Simulation summary

According to r2SCAN+rVV10, MnCo2Pb3 [Cmmm] has a cell volume V of 245.6 Å³ and a number of atoms in the cell of 12. At the PBE level, TiHI [P63/mmc] shows a cell volume V of 149.2 Å³, a number of formula units Z of 2 and a volume per atom of 24.87 Å³. According to MACE-MPA-0+D3(BJ) (machine-learned potential), silicon carbide (SiC) [Cmmm] (remark: doubtful: it relaxed to a cell whose proportions differ from the given one's by over 8%) has a cell volume V of 104.3 Å³, a number of formula units Z of 4 and a volume per atom of 13.04 Å³. According to AM05, Sn2Cd2STe3 [Pmmm] has a cell volume V (8 atoms) of 218.0 Å³ and a volume per atom of 27.25 Å³. At the r2SCAN+U level, VAs3O9 [Cc] shows a cell volume V of 713.4 Å³, a number of formula units Z of 4 and a volume per atom of 13.72 Å³. At the PBEsol level, bismuth tantalate (BiTaO4) [Cmmm] shows a cell volume V of 168.9 Å³ and a number of formula units Z of 2. At the PET-MAD-S 1.6 (machine-learned potential) level, PbCdSnSe3 [C2] shows a cell volume V of 320.3 Å³ and a number of atoms in the cell of 12. According to SevenNet-l3i5 (machine-learned potential), beta-Ni4Mo has a cell volume V (10 atoms) of 116.8 Å³ and a volume per atom of 11.68 Å³. At the PET-MAD-S 1.6 (machine-learned potential) level, cinnabar HgTe [P3121] shows a cell volume V of 199.7 Å³ and a number of formula units Z of 3. At the r2SCAN level, Rb2NiCl5 [I4mm] shows a cell volume V (16 atoms) of 469.2 Å³ and a volume per atom of 29.32 Å³. According to MACE-MPA-0+D3(BJ) (machine-learned potential), ZnCd2MgO4 [P3m1] has a cell volume V (8 atoms) of 113.7 Å³ and a volume per atom of 14.21 Å³. According to PBEsol, In2SiF6 [Fm-3m] has a cell volume V (Z = 4) of 592.0 Å³. According to PBEsol, Co2BaSbAs [I4mm] has a cell volume V of 204.2 Å³, a number of formula units Z of 2 and a volume per atom of 20.42 Å³. At the r2SCAN level, Sc2CaTe4 [Pnma] shows a cell volume V (Z = 4) of 842.2 Å³ and a volume per atom of 30.08 Å³. At the HISS+SOC level, SnAgAuBaGe [C2] shows a cell volume V (10 atoms) of 244.9 Å³. At the r2SCAN level, Si3Sn2C [P321] shows a cell volume V of 241.0 Å³ and a number of atoms in the cell of 12. At the rVV10 level, Ti2Zr2Se7S [Cm] shows a cell volume V of 573.8 Å³, a number of atoms in the cell of 24 and a volume per atom of 23.91 Å³. According to r2SCAN, Ca2ZnGe2OS6 [P-421m] has a cell volume V (24 atoms) of 515.5 Å³. According to HSE06, BiLuO4 [I41/a] has a cell volume V of 305.4 Å³, a number of formula units Z of 4 and a volume per atom of 12.73 Å³. At the LDA level, B4N2PAs [Imm2] shows a cell volume V of 193.1 Å³ and a number of atoms in the cell of 16. At the PBEsol level, LuTlS2 [R-3m] shows a cell volume V (hexagonal axes, 12 atoms) of 287.6 Å³ and a volume per atom of 23.97 Å³. At the r2SCAN level, L12 Cu3Ag [Pm-3m] shows a cell volume V (Z = 1) of 52.23 Å³ and a volume per atom of 13.06 Å³. According to PBE+D3(BJ), WNbS4 [Pmmn] has a cell volume V (Z = 2) of 216.2 Å³. According to optB86b-vdW, Cu2Li [P-3m1] has a cell volume V of 36.33 Å³ and a number of atoms in the cell of 3. At the r2SCAN level, GaNaSe2 [I4/mcm] shows a cell volume V (16 atoms) of 370.9 Å³ and a volume per atom of 23.18 Å³. According to GFN1-xTB (tight binding), platinum (Pt) [Fm-3m] has a cell volume V (4 atoms) of 69.12 Å³. At the r2SCAN level, NbBa2O4 [I4/mmm] shows a cell volume V of 225.4 Å³ and a number of formula units Z of 2. According to PBEsol, lithium (Li) [Fm-3m] has a cell volume V of 80.64 Å³ and a number of atoms in the cell of 4. According to PET-OMat-S (machine-learned potential), Sn2Ru3 [R-3m] has a cell volume V (hexagonal axes) of 538.9 Å³, a number of atoms in the cell of 30 and a volume per atom of 17.96 Å³. According to PBEsol, KBa2Ta3O9 [P-3m1] has a cell volume V of 198.8 Å³ and a number of atoms in the cell of 15. At the SevenNet-0 (machine-learned potential) level, CoZrP [F-43m] shows a cell volume V of 188.1 Å³ and a number of atoms in the cell of 12. According to r2SCAN, Na2K2CsH5 [C2/m] has a cell volume V (20 atoms) of 437.8 Å³.